DFT results

r2SCAN+rVV10 gives BS (P4_2/m) an electron band mass of 0.52 m0.

r2SCAN+rVV10 predicts that La2PdAs2 (P6_3/mmc) has a crystal density of 7.06 g/cc, an energy relative to competing phases of 3 meV atom⁻¹, a cohesive energy (E_coh) of 5.38 eV atom⁻¹ and a density of states at the Fermi level of 0.13 per eV per atom.

r2SCAN+rVV10 predicts that Cs3AuO (P6_3/mmc) has a maximum Brillouin figure of merit n⁷p²/(ρv) of 842 10⁻⁹ m² s/kg, a mean refractive index change per unit pressure of 62.42 10⁻³ per GPa and a maximum M2 (longitudinal acoustic mode) of 115.62 10⁻¹⁵ s³/kg.

a learned potential, harmonic, on a structure that the potential relaxed and DFT didn't gives BaBe2(PO4)2 (C2/c) (element: Ba) a frequency of the softest zone-centre optic mode with a machine-learning interatomic potential (negative when imaginary) of 74 cm^-1, an ω_max(Γ) (MLIP, no LO-TO splitting) of 1220 cm^-1, a lowest vibrational wavenumber among modes that double the unit cell (machine-learned force field, negative when imaginary) of 60 cm^-1, a largest imaginary phonon frequency from a machine-learning potential (given as negative, 0 if none) of 0 cm^-1, a phonon ω_max (MLIP) of 1263 cm^-1 and a MLIP-predicted mean phonon wavenumber of 549 cm^-1.